Computed values

r²SCAN+SOC predicts that hole transport in F6 Ge2 Zn1 in C2/c, monoclinic has a thermoelectric power (TEP) at 600 K with doping of 1e+18 per cubic centimetre of 672 μV K⁻¹, a thermoelectric power (TEP) at 600 K with doping of 1e+19 per cubic centimetre of 474 μV K⁻¹, a thermoelectric power (TEP) at 600 K with doping of 1e+20 per cubic centimetre of 278 μV K⁻¹ and a thermoelectric power (TEP) at 600 K with doping of 1e+21 per cubic centimetre of 103 μV K⁻¹. PBEsol predicts that Li5 P1 S1 in P4/mmm, tetragonal has a heat of formation of -0.95 eV per atom. r²SCAN+rVV10 with HSE06 band edges gives interstitial arsenic in arsenic triselenide (As₂Se₃) in P1̄, triclinic (optimal growth conditions for forming the defect) an E_form (EF at midgap) of 1.56 eV. r2SCAN predicts that Ag2 Ga1 In8 in C2/m, monoclinic has a free-carrier plasma energy without interband screening of 6.45 eV, a smallest eigenvalue of the unscreened plasma frequency tensor of 6.06 eV, a lowest plasmon frequency of 10.95 eV, a localized surface plasmon resonance quality factor −ε1/ε2 at 633 nm of 1.9, a solar absorptance αs (opaque) of 14 % and a VLT (10 nm film) of 17 %. r²SCAN+rVV10 with HSE06 band edges predicts that a vertical PdS₂/CdI₂ heterostructure of monolayers (remark: this method failed a lab check: barrier for holes) has a valence band offset (CdI₂ relative to PdS₂) of -0.488 eV. HSE06 predicts that a zinc-vacancy complex in silicon (Si) has an E_bind for (Zn_{Si}-V_{Si})× from Zn_{Si}× + V_{Si}× (energy released on pairing) of 2.37 eV, an E_bind for (Zn_{Si}-V_{Si})′ from Zn_{Si}′ + V_{Si}× (energy released on pairing) of 2.02 eV and an E_bind for (Zn_{Si}-V_{Si})′′ from Zn_{Si}′′ + V_{Si}× (energy released on pairing) of 1.69 eV. HSE06 gives Ga1 O6 Os1 Sr2 in R3̄, rhombohedral a calculated min. direct gap of 1.71 eV and a density of 7.40 g/cc. r2SCAN predicts that In1 La14 Sn1 in P4/mmm, tetragonal has a calculated bandgap energy of 0.00 eV.